Computed values

Calculations on barium monoxide [P6_3/mmc, hexagonal] with r2SCAN+rVV10 yield a conventional cell volume of 98.20 Å³, a number of atoms in the cell of 4 and a volume per atom of 24.55 Å³.

With r2SCAN, we obtain for La2AuGe [Fm-3m] a conventional cell volume of 429.6 Å³, a number of formula units Z of 4 and a volume per atom of 26.85 Å³.

With PBEsol, we obtain for Co2Zr3Ge4 [C2/m, monoclinic] a conventional cell volume of 287.9 Å³ and a number of formula units Z of 2.

With rSCAN, we obtain for B20 CrGe [P213] (remark: doubtful) a conventional cell volume (Z = 4) of 111.0 Å³ and a volume per atom of 13.88 Å³.

With MACE-MPA-0 (machine-learned potential), we obtain for gadolinium dicarbide [I4/mmm, tetragonal] a conventional cell volume of 87.38 Å³ and a number of atoms in the cell of 6.

Calculations on Cs2Al7Sb5 [P-4m2, tetragonal] with HSE06 yield a conventional cell volume (Z = 1) of 446.6 Å³.

Calculations on Tb3Ga5O12 garnet with r2SCANh yield a conventional cell volume of 1866 Å³ and a number of formula units Z of 8.

Calculations on SiSb2Se4 [R-3m, rhombohedral] with rev-vdW-DF2 yield a conventional cell volume (hexagonal axes) of 528.1 Å³ and a number of atoms in the cell of 21.

Calculations on LiBeAs [P4/nmm, tetragonal] with MACE-MPA-0+D3(BJ) (machine-learned potential) yield a conventional cell volume of 82.03 Å³ and a number of atoms in the cell of 6.

With r2SCAN, we obtain for germanium(IV) sulfide [Cmcm, orthorhombic] a conventional cell volume (Z = 8) of 486.0 Å³.

With PET-OMAD-S (machine-learned potential), we obtain for Al5InN6 [C2/m, monoclinic] a conventional cell volume of 216.6 Å³, a number of atoms in the cell of 24 and a volume per atom of 9.026 Å³.

With PET-OMAD-S (machine-learned potential), we obtain for TaW2Mo2C5 [P3m1] a conventional cell volume of 208.9 Å³ and a number of formula units Z of 2.

With r2SCAN, we obtain for Mn2AlGa [P4/mmm, tetragonal] a conventional cell volume of 53.68 Å³, a number of atoms in the cell of 4 and a volume per atom of 13.42 Å³.

With PET-MAD-S 1.6 (machine-learned potential), we obtain for In2CuAu [Amm2, orthorhombic] (remark: doubtful: it relaxed to a cell whose proportions differ from the given one's by over 8%) a conventional cell volume (8 atoms) of 155.5 Å³.

With PBEsol, we obtain for In2GaAlS6 [P-6m2, hexagonal] a conventional cell volume of 206.5 Å³ and a number of formula units Z of 1.

With r2SCAN, we obtain for AgAuTe2 [P4/mmm, tetragonal] a conventional cell volume (Z = 1) of 97.24 Å³ and a volume per atom of 24.31 Å³.